Calculated properties

With DFT (r2SCAN), we obtain for antimonic oxide (Sb$_{2}$O$_{5}$) (space group Cmcm, No. 63) an E above hull of 88 meV per atom, an atomization energy per atom of 4.08 eV per atom, a mass density of 5.59 g/cm^3 and a spin-orbit-corrected formation energy per atom of -1.315 eV per atom. When Sb2O5 (C2/c) is measured, the cohesive energy is 4.2 eV per atom and the density is 6.7 g/cm³. When Sb2O5 (cubic) is measured, the formation enthalpy is -234.4 kcal/mol (298 K).
With hybrid DFT (HSE06), we obtain for a (1 1 0) slab of PMW (Pb$_{2}$MgWO$_{6}$) (space group Fm$\bar{3}$m, No. 225) (outermost layer 2 O, subsurface Pb$_{2}$MgWO$_{2}$, from the bulk band edges) a surface IP of 7.06 eV.